Al2 Cu1 W1 [P4/mmm]
functional: LAK
volume of the unit cell (4 atoms): 56.87 Å³

Cu2Fe2Ge4O13 [P21/m]
functional: r2SCAN+U
conventional cell volume: 502.7 Å³
number of atoms in the cell: 42